Calculated properties

r2SCAN run on LiMgAlF6 in #149, temperature: 300 finished: κL,c(300 K) from DFT (r2SCAN) + phonon BTE = 8.12 W/mK